r2SCAN meta-GGA gives Li3Sn (space group R-3m) a net moment of 0.00 μB/formula unit.
HSE06 hybrid DFT predicts that monoclinic CoCu3Ni (space group Cm) (remark: doubtful: the cell isn't fully relaxed; another spin order may be lower) has a net moment of 2.96 μB/formula unit.
DFT-LDA gives lacunar spinel Mo4GaSe8 (remark: doubtful: the smearing may have much effect on the result) a net moment of 0.00 μB/formula unit.
r2SCAN+rVV10 predicts that monoclinic Cu2HgBeO5 (space group P21/m) has a net moment of 0.00 μB/formula unit.
HISS gives cubic La3SmN4 (space group Pm-3m) (remark: another spin order may be lower) a net moment of 5.00 μB/formula unit.
r2SCAN meta-GGA gives hexagonal Li3Rh4H4 (space group P-6m2) a net moment of 0.00 μB/formula unit.
r2SCAN meta-GGA predicts that BaLaInSiO6 (space group F-43m) has a net moment of 0.00 μB/formula unit.
r2SCAN meta-GGA gives orthorhombic BaZn2O3 (space group Cmc21) a net moment of 0.00 μB/formula unit.